According to DFT-LDA, CdO (cadmium monoxide) [No. 225] has a cell volume of 100.4 Å³, a number of formula units Z of 4 and a volume per atom of 12.55 Å³.
According to r2SCAN meta-GGA, MnKS$_{2}$ [No. 119] has a conventional cell volume of 185.4 Å³ and a number of atoms in the cell of 8.
According to GFN1-xTB (tight binding), TaSi$_{3}$Ge$_{4}$ [No. 115] has a unit cell volume (Z = 1) of 180.2 Å³.
According to r2SCAN meta-GGA, Mn14FeGa [Cmmm] has a volume of the unit cell of 456.3 Å³ and a number of atoms in the cell of 32.
At the r2SCAN meta-GGA level, AlIrMo$_{6}$ [No. 200] shows a conventional cell volume of 122.0 Å³ and a number of formula units Z of 1.
At the r2SCAN meta-GGA level, Mg2Pt2Ga3 [C2/m] shows a unit-cell volume (Z = 2) of 238.7 Å³ and a volume per atom of 17.05 Å³.
According to HSE06+D3, hexagonal GaInO$_{3}$ has a cell volume V of 112.6 Å³ and a number of formula units Z of 2.
At the r2SCAN meta-GGA level, TiCuNi$_{2}$ [No. 139] shows a volume of the unit cell (8 atoms) of 94.13 Å³.